HfWCN in #156 | PBEsol | in-plane ρλ product 10.78 10⁻¹⁶ Ω m² | Poisson's ratio (Voigt–Reuss–Hill average) 0.240 | longitudinal sound speed in the polycrystalline material 6.242 km/s | shear sound speed (polycrystalline) 3.652 km/s | Debye characteristic temperature from elastic data 542.0 K
GeSi3 in P3m1, -2% biaxial strain in the (0001) plane | HSE06@PBE | computed direct band gap 1.640 eV
MgHfN2 in #141 | HSE06 | formation energy per atom -1.5 eV per atom
Ba4Sr2Ta2O11 in Cm | HSE06 | computed band gap 4.7 eV